DFT results

Ti$_{2}$Ag$_{5}$ [R-3m] by GGA-PBEsol -> cell volume (hexagonal axes, 21 atoms) 349.7 Å³, volume per atom 16.65 Å³
CuSO4 [Pnma] by rVV10 -> cell volume V 280.6 Å³, number of formula units Z 4
LiFeBr$_{2}$I$_{2}$ [C2] by MACE-MPA-0 (machine-learned potential) (remark: doubtful: it relaxed to a cell whose proportions differ from the given one's by over 8%) -> volume of the conventional unit cell (Z = 2) 455.9 Å³
Cs$_{3}$NbPo$_{4}$ [I-43m] by r²SCAN+rVV10 -> cell volume (16 atoms) 783.8 Å³
Cu2MgO4 [Cmcm] by r²SCAN -> volume of the unit cell 255.9 Å³, number of atoms in the cell 28
Zn$_{3}$Ga$_{6}$SnGe$_{2}$As$_{3}$P$_{9}$ [Cm] by GGA-PBEsol -> unit-cell volume (48 atoms) 1005 Å³
Cs$_{4}$I$_{3}$F [Pm-3m] by GGA-PBEsol -> unit cell volume 412.0 Å³, number of formula units Z 1
GaOsO$_{4}$ [C2/m] by r²SCAN -> unit cell volume 250.3 Å³, number of formula units Z 4
tetragonal MnFeAs [P4/nmm] by r²SCAN -> cell volume (Z = 2) 87.78 Å³
Rb$_{2}$NaIrBr$_{6}$ [P-3m1] by HSE06 -> conventional cell volume (10 atoms) 349.8 Å³
C$_{5}$H$_{4}$N$_{4}$S [Ibam] by r²SCAN+rVV10 -> volume of the conventional unit cell 1208 Å³, number of formula units Z 8
Ta2Ni3Pd4 [C2/m] by r²SCAN -> unit cell volume (Z = 2) 248.9 Å³
ZrCuGa5 [P4/mmm] by GGA-PBEsol -> unit-cell volume 115.4 Å³, number of atoms in the cell 7, volume per atom 16.49 Å³
Mg$_{3}$Zn$_{2}$SeTe$_{4}$ [R3m] by r²SCAN -> unit cell volume (hexagonal axes) 909.7 Å³, number of formula units Z 3, volume per atom 30.32 Å³
LaBiIn$_{2}$O$_{6}$ [Pmn2$_{1}$] by LDA -> volume of the unit cell 272.6 Å³, number of atoms in the cell 20
Ti2NiZn5 [I4/mmm] by r²SCAN+rVV10 -> volume of the unit cell (Z = 2) 219.2 Å³